Computed values

[DFT (r2SCAN)] N₄SiTi₃ (Pm3̄m): EFG Vzz (Ti) = -0.52 ×10²¹ V/m², ηQ(Ti) = 0.02, modulus of the titanium nuclear quadrupole coupling e²Qq/h = 3.11 MHz, frequency of the uppermost Ti NQR line = 0.667 MHz, EFG Vzz (Si) = -0.01 ×10²¹ V/m²
[DFT (r2SCAN)] CsMo₂O₈Tl (P3̄m1): EFG Vzz (Cs) = -5.50 ×10²¹ V/m², ηQ(Cs) = 0.00, modulus of the cesium nuclear quadrupole coupling e²Qq/h = 0.456 MHz, frequency of the uppermost Cs NQR line = 0.098 MHz, EFG Vzz (Tl) = -4.90 ×10²¹ V/m², ηQ(Tl) = 0.00
[DFT (r2SCAN)] CaGeRu₂Si (I4mm): EFG Vzz (Ca) = -3.62 ×10²¹ V/m², ηQ(Ca) = 0.00, modulus of the calcium nuclear quadrupole coupling e²Qq/h = 3.57 MHz, frequency of the uppermost Ca NQR line = 0.764 MHz, EFG Vzz (Ru) = 8.33 ×10²¹ V/m², ηQ(Ru) = 0.23
[DFT (r2SCAN)] FO₁₈Ru₆Sr₄ (I23): EFG Vzz (Sr) = 5.16 ×10²¹ V/m², ηQ(Sr) = 0.00, modulus of the strontium nuclear quadrupole coupling e²Qq/h = 38.1 MHz, frequency of the uppermost Sr NQR line = 6.35 MHz, EFG Vzz (Ru) = -4.33 ×10²¹ V/m², ηQ(Ru) = 0.15
[r²SCAN+U+rVV10] CdI₈Mn₃ (R3̄m): EFG Vzz (Cd) = 0.096 ×10²¹ V/m², EFG Vzz (Mn) = -0.20 ×10²¹ V/m², ηQ(Mn) = 0.09, modulus of the manganese nuclear quadrupole coupling e²Qq/h = 1.62 MHz, frequency of the uppermost Mn NQR line = 0.484 MHz
[DFT (r2SCAN)] Au₂NbPd₆ (P4₂/mnm): EFG Vzz (Nb) = -1.73 ×10²¹ V/m², ηQ(Nb) = 0.77, modulus of the niobium nuclear quadrupole coupling e²Qq/h = 13.4 MHz, frequency of the uppermost Nb NQR line = 2.13 MHz
[DFT (r2SCAN)] BaSrPt4Sn2 (P-6m2): EFG Vzz (Ba) = -16.2 ×10²¹ V/m², ηQ(Ba) = 0.00, modulus of the barium nuclear quadrupole coupling e²Qq/h = 92.3 MHz, frequency of the uppermost Ba NQR line = 46.1 MHz, EFG Vzz (Sr) = -7.13 ×10²¹ V/m², ηQ(Sr) = 0.00
[DFT (r2SCAN)] Fe₂PPd (Cmcm): EFG Vzz (Fe) = 2.40 ×10²¹ V/m², ηQ(Fe) = 0.26, EFG Vzz (P) = 4.09 ×10²¹ V/m², ηQ(P) = 0.52
[DFT (r2SCAN)] FO₄Pa₂ (R3̄m): EFG Vzz (F) = 6.87 ×10²¹ V/m², ηQ(F) = 0.10
[DFT (r2SCAN)] Ruddlesden–Popper Gd₂Na₂O₁₀Ti₃: EFG Vzz (Na) = -0.61 ×10²¹ V/m², ηQ(Na) = 0.00, modulus of the sodium nuclear quadrupole coupling e²Qq/h = 1.54 MHz, frequency of the uppermost Na NQR line = 0.768 MHz, EFG Vzz (Gd) = 4.06 ×10²¹ V/m², ηQ(Gd) = 0.00
[r²SCAN+rVV10] In₂S₃SeZn (P1): EFG Vzz (Zn) = 0.87 ×10²¹ V/m², ηQ(Zn) = 0.28, modulus of the zinc nuclear quadrupole coupling e²Qq/h = 2.58 MHz, frequency of the uppermost Zn NQR line = 0.763 MHz, EFG Vzz (Se) = -17.2 ×10²¹ V/m², ηQ(Se) = 0.36
[r²SCAN+rVV10] C6H4Cl2 (P21/c): EFG Vzz (Cl) = 34.7 ×10²¹ V/m², ηQ(Cl) = 0.09, modulus of the chlorine nuclear quadrupole coupling e²Qq/h = 68.5 MHz, frequency of the uppermost Cl NQR line = 34.3 MHz
[DFT (r2SCAN)] InPd₂Ti (P6₃/mmc): EFG Vzz (Pd) = -4.85 ×10²¹ V/m², ηQ(Pd) = 0.00, modulus of the palladium nuclear quadrupole coupling e²Qq/h = 77.4 MHz, frequency of the uppermost Pd NQR line = 23.2 MHz, EFG Vzz (Ti) = 9.27 ×10²¹ V/m², ηQ(Ti) = 0.00
[r²SCAN+rVV10] KTe₆Zr₂ (Amm2): EFG Vzz (K) = -0.80 ×10²¹ V/m², ηQ(K) = 0.31, modulus of the potassium nuclear quadrupole coupling e²Qq/h = 1.16 MHz, frequency of the uppermost K NQR line = 0.591 MHz
[DFT (r2SCAN)] HfO₁₂Sr₄Zr₃ (P1̄): EFG Vzz (Hf) = 2.90 ×10²¹ V/m², ηQ(Hf) = 0.46, modulus of the hafnium nuclear quadrupole coupling e²Qq/h = 236 MHz, frequency of the uppermost Hf NQR line = 49.5 MHz
[DFT (r2SCAN)] La4Ge3Si (Pmm2): EFG Vzz (Si) = -3.85 ×10²¹ V/m², ηQ(Si) = 0.69
[DFT (r2SCAN)] Ag₂BiS₆V₃ (P6̄2m): EFG Vzz (Ag) = -6.60 ×10²¹ V/m², ηQ(Ag) = 0.19, EFG Vzz (Bi) = 110 ×10²¹ V/m², ηQ(Bi) = 0.06, modulus of the bismuth nuclear quadrupole coupling e²Qq/h = 1119 MHz, frequency of the uppermost Bi NQR line = 186 MHz
[DFT (r2SCAN)] SrMgPdAg (R3m): EFG Vzz (Sr) = -5.16 ×10²¹ V/m², ηQ(Sr) = 0.00, modulus of the strontium nuclear quadrupole coupling e²Qq/h = 38.0 MHz, frequency of the uppermost Sr NQR line = 6.34 MHz, EFG Vzz (Mg) = 2.38 ×10²¹ V/m², ηQ(Mg) = 0.00
[DFT (r2SCAN)] FeMn₃N (Pm3̄m): EFG Vzz (N) = 0.23 ×10²¹ V/m², ηQ(N) = 0.00, modulus of the nitrogen nuclear quadrupole coupling e²Qq/h = 0.112 MHz, frequency of the uppermost N NQR line = 0.084 MHz
[DFT (r2SCAN)] Ba₄MgNa₃ (P4/mmm): EFG Vzz (Mg) = 0.18 ×10²¹ V/m², ηQ(Mg) = 0.00, modulus of the magnesium nuclear quadrupole coupling e²Qq/h = 0.863 MHz, frequency of the uppermost Mg NQR line = 0.259 MHz
[r²SCAN+rVV10] Tl2PaI4Br2 (C2/m): EFG Vzz (Tl) = -4.02 ×10²¹ V/m², ηQ(Tl) = 0.14, EFG Vzz (I) = -7.53 ×10²¹ V/m², ηQ(I) = 0.23, modulus of the iodine nuclear quadrupole coupling e²Qq/h = 125 MHz, frequency of the uppermost I NQR line = 37.2 MHz
[DFT (r2SCAN)] AgAl (Pmmn): EFG Vzz (Ag) = -1.50 ×10²¹ V/m², ηQ(Ag) = 0.23, EFG Vzz (Al) = -0.96 ×10²¹ V/m², ηQ(Al) = 0.41, modulus of the aluminum nuclear quadrupole coupling e²Qq/h = 3.41 MHz, frequency of the uppermost Al NQR line = 0.992 MHz
[DFT (r2SCAN)] Ge₂Mn₃SiZr₃ (P6̄2m): EFG Vzz (Si) = -0.66 ×10²¹ V/m², ηQ(Si) = 0.00
[DFT (r2SCAN)] Cu₅NiZn₂ (Pbam): EFG Vzz (Ni) = -2.04 ×10²¹ V/m², ηQ(Ni) = 0.23, modulus of the nickel nuclear quadrupole coupling e²Qq/h = 7.98 MHz, frequency of the uppermost Ni NQR line = 4.03 MHz, EFG Vzz (Zn) = 0.82 ×10²¹ V/m², ηQ(Zn) = 0.48
[r²SCAN+rVV10] KPt₂Sb₂Th (P3̄m1): EFG Vzz (K) = -0.42 ×10²¹ V/m², ηQ(K) = 0.00, modulus of the potassium nuclear quadrupole coupling e²Qq/h = 0.614 MHz, frequency of the uppermost K NQR line = 0.307 MHz, ηQ(Th) = 0.00
[r²SCAN+rVV10] K₂Pb₂STe₂ (C2/m): EFG Vzz (K) = 2.37 ×10²¹ V/m², ηQ(K) = 0.85, modulus of the potassium nuclear quadrupole coupling e²Qq/h = 3.45 MHz, frequency of the uppermost K NQR line = 1.92 MHz, EFG Vzz (Pb) = 12.0 ×10²¹ V/m², ηQ(Pb) = 0.83
[r²SCAN+rVV10] Ba2CeZnS5 (Cmc21): EFG Vzz (Ce) = 9.49 ×10²¹ V/m², ηQ(Ce) = 0.54, EFG Vzz (Zn) = 5.65 ×10²¹ V/m², ηQ(Zn) = 0.64, modulus of the zinc nuclear quadrupole coupling e²Qq/h = 16.7 MHz, frequency of the uppermost Zn NQR line = 4.68 MHz
[DFT (r2SCAN)] CPtTi₃ (Imma): EFG Vzz (C) = -0.18 ×10²¹ V/m², ηQ(C) = 0.59
[DFT (r2SCAN)] La2Rh3PdGe4 (P-4m2): EFG Vzz (La) = 3.97 ×10²¹ V/m², ηQ(La) = 0.37, modulus of the lanthanum nuclear quadrupole coupling e²Qq/h = 19.8 MHz, frequency of the uppermost La NQR line = 4.18 MHz, EFG Vzz (Pd) = 5.57 ×10²¹ V/m², ηQ(Pd) = 0.00
[DFT (r2SCAN)] SbTi₃ (I4/mcm): EFG Vzz (Sb) = -12.7 ×10²¹ V/m², ηQ(Sb) = 0.88, modulus of the antimony nuclear quadrupole coupling e²Qq/h = 166 MHz, frequency of the uppermost Sb NQR line = 44.8 MHz
[DFT (r2SCAN)] CuLa₂Ru₂ (C2/c): EFG Vzz (La) = 12.6 ×10²¹ V/m², ηQ(La) = 0.63, modulus of the lanthanum nuclear quadrupole coupling e²Qq/h = 62.8 MHz, frequency of the uppermost La NQR line = 12.9 MHz, EFG Vzz (Ru) = 6.28 ×10²¹ V/m², ηQ(Ru) = 0.46
[DFT (r2SCAN)] Au₂Ga₂Y (I4/mmm): EFG Vzz (Y) = 7.51 ×10²¹ V/m², ηQ(Y) = 0.00, EFG Vzz (Ga) = -3.72 ×10²¹ V/m², ηQ(Ga) = 0.00, modulus of the gallium nuclear quadrupole coupling e²Qq/h = 15.4 MHz, frequency of the uppermost Ga NQR line = 7.69 MHz